Calculated properties

At the r²SCAN+rVV10 level, tetragonal zinc gallium telluride (I-42m) (at 600 K) shows a lattice thermal conductivity within one 100 nm grain (a) of 2.3 W/(m K), a lattice thermal conductivity within one 100 nm grain (b) of 2.3 W/(m K) and a lattice thermal conductivity within one 100 nm grain (c) of 1.6 W/(m K).

According to r²SCAN, wurtzite-stannite Li$_2$CdGeS$_4$ (at 600 K) has a lattice thermal conductivity within one 100 nm grain (a) of 1.9 W/(m K), a lattice thermal conductivity within one 100 nm grain (b) of 0.99 W/(m K) and a lattice thermal conductivity within one 100 nm grain (c) of 1.5 W/(m K).

At the r²SCAN+rVV10 level, tetragonal Cd$_3$Mn$_2$Te$_5$ (I-4m2) (at 300 K) shows a lattice thermal conductivity within one 100 nm grain (a) of 2.1 W/(m K), a lattice thermal conductivity within one 100 nm grain (b) of 2.1 W/(m K) and a lattice thermal conductivity within one 100 nm grain (c) of 1.3 W/(m K).

At the r²SCAN level, monoclinic LiErO$_2$ (P2$_1$/c) (at 600 K) shows a lattice thermal conductivity within one 100 nm grain (a) of 2.4 W/(m K), a lattice thermal conductivity within one 100 nm grain (b) of 2.5 W/(m K) and a lattice thermal conductivity within one 100 nm grain (c) of 2.2 W/(m K).

According to r²SCAN, Mg3Nb2O8 (Cmce) (at 300 K) has a lattice thermal conductivity within one 100 nm grain (a) of 6.2 W/(m K), a lattice thermal conductivity within one 100 nm grain (b) of 4.3 W/(m K) and a lattice thermal conductivity within one 100 nm grain (c) of 5.9 W/(m K).

At the r²SCAN level, trigonal YScCF$_2$ (P3m1) (at 300 K) shows a lattice thermal conductivity within one 100 nm grain (a) of 4.4 W/(m K), a lattice thermal conductivity within one 100 nm grain (b) of 4.4 W/(m K) and a lattice thermal conductivity within one 100 nm grain (c) of 2.6 W/(m K).

At the r²SCAN+U level, hexagonal Cs$_3$Fe$_2$F$_9$ (P6$_3$/mmc) (at 300 K) shows a lattice thermal conductivity within one 100 nm grain (a) of 0.74 W/(m K), a lattice thermal conductivity within one 100 nm grain (b) of 0.74 W/(m K) and a lattice thermal conductivity within one 100 nm grain (c) of 0.93 W/(m K).

At the r²SCAN level, rhombohedral Sr$_3$YIrO$_6$ (R-3c) (at 300 K) shows a lattice thermal conductivity within one 100 nm grain (a) of 3.2 W/(m K), a lattice thermal conductivity within one 100 nm grain (b) of 3.2 W/(m K) and a lattice thermal conductivity within one 100 nm grain (c) of 5.6 W/(m K).

According to r²SCAN+rVV10, tetragonal Cs$_4$BiSbCl$_{12}$ (I4$_1$/amd) (at 300 K) has a lattice thermal conductivity within one 100 nm grain (a) of 0.33 W/(m K), a lattice thermal conductivity within one 100 nm grain (b) of 0.33 W/(m K) and a lattice thermal conductivity within one 100 nm grain (c) of 0.36 W/(m K).

According to r²SCAN, triclinic La$_3$(BO$_3$)S$_3$ (P-1) (at 300 K) has a lattice thermal conductivity within one 100 nm grain (a) of 2.4 W/(m K), a lattice thermal conductivity within one 100 nm grain (b) of 1.6 W/(m K) and a lattice thermal conductivity within one 100 nm grain (c) of 1.8 W/(m K).

At the r²SCAN+U level, tetragonal FeVAsO$_6$ (P4$_2$nm) (at 300 K) shows a lattice thermal conductivity within one 100 nm grain (a) of 8.4 W/(m K), a lattice thermal conductivity within one 100 nm grain (b) of 8.4 W/(m K) and a lattice thermal conductivity within one 100 nm grain (c) of 8.6 W/(m K).

At the r²SCAN+U level, rhombohedral CoAuO$_2$ (R-3m) (at 600 K) shows a lattice thermal conductivity within one 100 nm grain (a) of 26 W/(m K), a lattice thermal conductivity within one 100 nm grain (b) of 26 W/(m K) and a lattice thermal conductivity within one 100 nm grain (c) of 9.8 W/(m K).

According to r²SCAN+U, Mg4MnO5 (C2/m) (at 600 K) has a lattice thermal conductivity within one 100 nm grain (a) of 5.8 W/(m K), a lattice thermal conductivity within one 100 nm grain (b) of 7.4 W/(m K) and a lattice thermal conductivity within one 100 nm grain (c) of 5.0 W/(m K).

According to r²SCAN+rVV10, monoclinic La$_4$N$_2$Se$_3$ (C2/c) (at 300 K) has a lattice thermal conductivity within one 100 nm grain (a) of 1.8 W/(m K), a lattice thermal conductivity within one 100 nm grain (b) of 1.9 W/(m K) and a lattice thermal conductivity within one 100 nm grain (c) of 1.9 W/(m K).

According to r²SCAN, tetragonal Na$_2$CaP$_4$O$_{12}$ (P4/nbm) (at 600 K) has a lattice thermal conductivity within one 100 nm grain (a) of 1.6 W/(m K), a lattice thermal conductivity within one 100 nm grain (b) of 1.6 W/(m K) and a lattice thermal conductivity within one 100 nm grain (c) of 1.6 W/(m K).

At the r²SCAN level, orthorhombic Mg$_2$OS (Pmmn) (at 600 K) shows a lattice thermal conductivity within one 100 nm grain (a) of 3.4 W/(m K), a lattice thermal conductivity within one 100 nm grain (b) of 5.5 W/(m K) and a lattice thermal conductivity within one 100 nm grain (c) of 2.4 W/(m K).

According to r²SCAN, beta-erbium disilicate (at 300 K) has a lattice thermal conductivity within one 100 nm grain (a) of 6.7 W/(m K), a lattice thermal conductivity within one 100 nm grain (b) of 3.5 W/(m K) and a lattice thermal conductivity within one 100 nm grain (c) of 4.9 W/(m K).

At the r²SCAN level, Gd3CdAlS7 (P63) (at 300 K) shows a lattice thermal conductivity within one 100 nm grain (a) of 0.94 W/(m K), a lattice thermal conductivity within one 100 nm grain (b) of 0.94 W/(m K) and a lattice thermal conductivity within one 100 nm grain (c) of 1.4 W/(m K).

At the r²SCAN+rVV10 level, BaYTe2F (P4/mmm) (at 300 K) shows a lattice thermal conductivity within one 100 nm grain (a) of 2.0 W/(m K), a lattice thermal conductivity within one 100 nm grain (b) of 2.0 W/(m K) and a lattice thermal conductivity within one 100 nm grain (c) of 4.2 W/(m K).

According to r²SCAN, trigonal BaPtGeO$_6$ (P312) (at 300 K) has a lattice thermal conductivity within one 100 nm grain (a) of 4.3 W/(m K), a lattice thermal conductivity within one 100 nm grain (b) of 4.3 W/(m K) and a lattice thermal conductivity within one 100 nm grain (c) of 2.0 W/(m K).

At the r²SCAN+rVV10 level, tetragonal vanadium monotelluride (P4/nmm) (at 300 K) shows a lattice thermal conductivity within one 100 nm grain (a) of 8.2 W/(m K), a lattice thermal conductivity within one 100 nm grain (b) of 8.2 W/(m K) and a lattice thermal conductivity within one 100 nm grain (c) of 0.93 W/(m K).

According to r²SCAN+U, orthorhombic nickel molybdate (Cmcm) (at 300 K) has a lattice thermal conductivity within one 100 nm grain (a) of 6.8 W/(m K), a lattice thermal conductivity within one 100 nm grain (b) of 5.6 W/(m K) and a lattice thermal conductivity within one 100 nm grain (c) of 5.8 W/(m K).

According to r²SCAN+U, orthorhombic ZnScCrO$_4$ (Imma) (at 300 K) has a lattice thermal conductivity within one 100 nm grain (a) of 9.9 W/(m K), a lattice thermal conductivity within one 100 nm grain (b) of 11 W/(m K) and a lattice thermal conductivity within one 100 nm grain (c) of 9.8 W/(m K).

According to r²SCAN, monoclinic lithium holmium tetraphosphate (C2/c) (at 600 K) has a lattice thermal conductivity within one 100 nm grain (a) of 1.6 W/(m K), a lattice thermal conductivity within one 100 nm grain (b) of 1.6 W/(m K) and a lattice thermal conductivity within one 100 nm grain (c) of 1.3 W/(m K).